DFT results

Ca₂ScOsO₆ (space group P2₁/c) by r2SCAN meta-GGA -> energy above the hull (EAH) 0.0 meV atom⁻¹, E_coh 6.12 eV atom⁻¹, volumetric mass density 5.73 g/cm^3, formation energy with SOC -2.787 eV atom⁻¹
CaCuNiF₆ (space group P4₂nm) by r2SCAN+U -> energy above the hull (EAH) 79 meV atom⁻¹, volumetric mass density 4.06 g/cm^3
Rb2AgU2S6 (space group C2/m) by r2SCAN+rVV10 -> energy above the hull (EAH) 42 meV atom⁻¹, E_coh 4.67 eV atom⁻¹, volumetric mass density 4.97 g/cm^3, formation energy with SOC -1.478 eV atom⁻¹
RaCuCmS₃ (space group Cmcm) by r2SCAN+rVV10 -> energy above the hull (EAH) 0.0 meV atom⁻¹, E_coh 5.09 eV atom⁻¹, volumetric mass density 7.21 g/cm^3, net magnetisation 0.00 μB per formula unit, formation energy with SOC -1.879 eV atom⁻¹
C28H34N4 (space group P-1) by r2SCAN+rVV10 -> energy above the hull (EAH) 139 meV atom⁻¹, E_coh 4.82 eV atom⁻¹, volumetric mass density 1.27 g/cm^3
MgRh₂O₄ (space group Pnma) by r2SCAN meta-GGA -> energy above the hull (EAH) 59 meV atom⁻¹, E_coh 4.86 eV atom⁻¹, volumetric mass density 6.94 g/cm^3
C5H4CuO4 (space group P41212) by r2SCAN+rVV10 -> energy above the hull (EAH) 207 meV atom⁻¹, E_coh 5.08 eV atom⁻¹, volumetric mass density 2.46 g/cm^3
Pm(BH₄)₃ (space group Fm-3c) by r2SCAN meta-GGA (remark: 4f levels left out) -> energy above the hull (EAH) 0.0 meV atom⁻¹, volumetric mass density 1.74 g/cm^3
Rb₃HSe₂O₈ (space group C2/m) by r2SCAN meta-GGA -> energy above the hull (EAH) 0.0 meV atom⁻¹, E_coh 3.69 eV atom⁻¹, volumetric mass density 3.77 g/cm^3
BaPr₂FeS₅ (space group I4/mcm) by r2SCAN meta-GGA (remark: 4f levels left out) -> energy above the hull (EAH) 11 meV atom⁻¹, volumetric mass density 4.95 g/cm^3, total magnetic moment without the 4f contribution 0.00 μB per formula unit
Rb3Sm2ErTe6 (space group C2/m) by r2SCAN+rVV10 (remark: 4f levels left out) -> energy above the hull (EAH) 1 meV atom⁻¹, volumetric mass density 5.53 g/cm^3
KBeInF₄ (space group P2₁/m) by r2SCAN+rVV10 -> energy above the hull (EAH) 49 meV atom⁻¹, E_coh 4.51 eV atom⁻¹, volumetric mass density 3.74 g/cm^3
YSF (space group Pnma) by r2SCAN meta-GGA -> energy above the hull (EAH) 30 meV atom⁻¹, E_coh 5.97 eV atom⁻¹, volumetric mass density 3.78 g/cm^3 [observed: YSF (hexagonal β, P63/mmc): density 3.93 g/cm³ (293 K, directly measured, not X-ray, direct density measurement)]
M-type GdTaO4 (space group C2/c) by r2SCAN meta-GGA -> energy above the hull (EAH) 0.0 meV atom⁻¹, E_coh 7.40 eV atom⁻¹, volumetric mass density 8.81 g/cm^3, formation energy with SOC -3.504 eV atom⁻¹
Ho₂NiB₄O₁₀ (space group P2₁/c) by r2SCAN+U (remark: 4f levels left out) -> energy above the hull (EAH) 0.0 meV atom⁻¹, volumetric mass density 6.49 g/cm^3, total magnetic moment without the 4f contribution 2 μB per formula unit
BaSmCl₅ (space group C2/c) by r2SCAN+rVV10 (remark: 4f levels left out) -> energy above the hull (EAH) 0.0 meV atom⁻¹, volumetric mass density 4.26 g/cm^3
Rb₂PoCl₆ (space group Fm-3m) by r2SCAN+rVV10 -> energy above the hull (EAH) 0.0 meV atom⁻¹, E_coh 2.97 eV atom⁻¹, volumetric mass density 3.65 g/cm^3, formation energy with SOC -1.577 eV atom⁻¹
Li₃Zn₂SbO₆ (space group C2/m) by r2SCAN meta-GGA -> energy above the hull (EAH) 13 meV atom⁻¹, E_coh 4.15 eV atom⁻¹, volumetric mass density 5.32 g/cm^3, formation energy with SOC -1.877 eV atom⁻¹
Rb₂Zr(IO₃)₆ (space group R-3) by r2SCAN meta-GGA -> energy above the hull (EAH) 0.0 meV atom⁻¹, E_coh 3.39 eV atom⁻¹, volumetric mass density 4.81 g/cm^3, formation energy with SOC -0.939 eV atom⁻¹
C₁₅H₁₈BrNO₃ (space group P2₁) by r2SCAN+rVV10 -> energy above the hull (EAH) 267 meV atom⁻¹, E_coh 4.69 eV atom⁻¹, volumetric mass density 1.61 g/cm^3
NaNpO3 (space group Cc) by r2SCAN meta-GGA -> energy above the hull (EAH) 51 meV atom⁻¹, E_coh 5.72 eV atom⁻¹, volumetric mass density 7.15 g/cm^3, formation energy with SOC -2.961 eV atom⁻¹
BiMg₃₀MnO₃₂ (space group P4/mmm) by r2SCAN+U -> energy above the hull (EAH) 103 meV atom⁻¹, volumetric mass density 4.01 g/cm^3, formation energy with SOC -2.853 eV atom⁻¹
Ba₆Ti₂Nb₁₀Si₈O₅₁ (space group P1) by r2SCAN meta-GGA -> energy above the hull (EAH) 4 meV atom⁻¹, E_coh 6.61 eV atom⁻¹, volumetric mass density 4.37 g/cm^3
C₁₁H₁₃NO₃ (space group P2₁) by r2SCAN+rVV10 -> energy above the hull (EAH) 257 meV atom⁻¹, E_coh 4.78 eV atom⁻¹, volumetric mass density 1.34 g/cm^3